DFT results

| Crystal | Symmetry | Functional | Result |
|---|---|---|---|
| Sc4RhPt5 | C2/m, monoclinic | DFT (r2SCAN) | average QTAIM atomic volume of Sc 9.6 Å^3; average QTAIM atomic volume of Rh 19.2 Å^3; average QTAIM atomic volume of Pt 21.8 Å^3 |
| stannite Cu2MgSnS4 | - | DFT (r2SCAN) | average QTAIM atomic volume of Cu 14.2 Å^3; average QTAIM atomic volume of Mg 6.4 Å^3; average QTAIM atomic volume of Sn 18.7 Å^3; average QTAIM atomic volume of S 27.9 Å^3 |
| TiNb2Se4S2 | R3m, rhombohedral | r²SCAN+rVV10 | average QTAIM atomic volume of Ti 9.4 Å^3; average QTAIM atomic volume of Nb 13.7 Å^3; average QTAIM atomic volume of Se 26.4 Å^3; average QTAIM atomic volume of S 25.7 Å^3 |
| NbVPd14 | P4/mmm, tetragonal | DFT (r2SCAN) | average QTAIM atomic volume of Nb 12.2 Å^3; average QTAIM atomic volume of V 9.9 Å^3; average QTAIM atomic volume of Pd 15.5 Å^3 |
| CaSnGe2O6 | C2/c, monoclinic | DFT (r2SCAN) | average QTAIM atomic volume of Ca 12.1 Å^3; average QTAIM atomic volume of Sn 20.9 Å^3; average QTAIM atomic volume of Ge 8.3 Å^3; average QTAIM atomic volume of O 15.5 Å^3 |
| IrAs3O9 | P-1, triclinic | DFT (r2SCAN) | average QTAIM atomic volume of Ir 13.4 Å^3; average QTAIM atomic volume of As 8.1 Å^3; average QTAIM atomic volume of O 15.9 Å^3 |
| Ba4Zn3Ga | Pmm2, orthorhombic | DFT (r2SCAN) | average QTAIM atomic volume of Ba 35.1 Å^3; average QTAIM atomic volume of Zn 33.2 Å^3; average QTAIM atomic volume of Ga 36.6 Å^3 |
| SrPbGeO4 | P212121, orthorhombic | DFT (r2SCAN) | average QTAIM atomic volume of Sr 16.5 Å^3; average QTAIM atomic volume of Pb 24.0 Å^3; average QTAIM atomic volume of Ge 7.8 Å^3; average QTAIM atomic volume of O 15.3 Å^3 |
| C22H24CuN14O6 | P-1, triclinic | r²SCAN+rVV10 | average QTAIM atomic volume of Cu 11.9 Å^3; average QTAIM atomic volume of C 8.6 Å^3; average QTAIM atomic volume of O 17.3 Å^3; average QTAIM atomic volume of N 13.6 Å^3; average QTAIM atomic volume of H 5.3 Å^3 |
| Sr3LaCr2Mo2O12 | Pm, monoclinic | r²SCAN+U | average QTAIM atomic volume of Sr 15.6 Å^3; average QTAIM atomic volume of La 17.4 Å^3; average QTAIM atomic volume of Cr 7.4 Å^3; average QTAIM atomic volume of Mo 9.5 Å^3; average QTAIM atomic volume of O 12.1 Å^3 |
| C10H19Br2N3 | P21 | r²SCAN+rVV10 | average QTAIM atomic volume of C 9.6 Å^3; average QTAIM atomic volume of H 5.5 Å^3; average QTAIM atomic volume of N 13.2 Å^3; average QTAIM atomic volume of Br 42.2 Å^3 |
| Ba2AgSb | Fm-3m, cubic | r²SCAN+rVV10 | average QTAIM atomic volume of Ba 29.0 Å^3; average QTAIM atomic volume of Ag 35.4 Å^3; average QTAIM atomic volume of Sb 47.5 Å^3 |
| HfTe4Br6 | P-1 | r²SCAN+rVV10 | average QTAIM atomic volume of Hf 12.5 Å^3; average QTAIM atomic volume of Te 36.2 Å^3; average QTAIM atomic volume of Br 37.5 Å^3 |
| C21H14N2O | P21, monoclinic | r²SCAN+rVV10 | average QTAIM atomic volume of C 10.8 Å^3; average QTAIM atomic volume of H 6.2 Å^3; average QTAIM atomic volume of O 16.0 Å^3; average QTAIM atomic volume of N 13.5 Å^3 |
| Ta6NiRu | Pm-3 | DFT (r2SCAN) | average QTAIM atomic volume of Ta 16.0 Å^3; average QTAIM atomic volume of Ni 16.1 Å^3; average QTAIM atomic volume of Ru 20.6 Å^3 |
| BaI4 | P-1, triclinic | r²SCAN+rVV10 | average QTAIM atomic volume of Ba 29.3 Å^3; average QTAIM atomic volume of I 45.8 Å^3 |